Computed values

[r2SCAN+rVV10] Cs4RaNp3O12 (Amm2): net magnetic moment = 0.00 μB per formula unit
[DFT-PBE] SrMg2N2 (strontium magnesium nitride) (No. 164): net magnetic moment = 0.00 μB per formula unit
[DFT (r2SCAN)] MoNiAs2 (molybdenum nickel arsenide) (No. 11): net magnetic moment = 0.00 μB per formula unit
[PW91] PtFe3 (P4/mmm): net magnetic moment = 8.37 μB per formula unit
[r2SCAN+rVV10] Ca2IrGaO6 (calcium iridium gallium oxide) (No. 12) (remark: other calculations of this phase find no net moment): net magnetic moment = 2.00 μB per formula unit
[r2SCAN+rVV10] NiIrTaTe2 (nickel iridium tantalum telluride) (No. 62): net magnetic moment = 0.00 μB per formula unit
[DFT (r2SCAN)] Pb2BrCl3 (No. 160): net magnetic moment = 0.00 μB per formula unit
[DFT (r2SCAN)] HfTaC2 (hafnium tantalum carbide) (No. 166): net magnetic moment = 0.00 μB per formula unit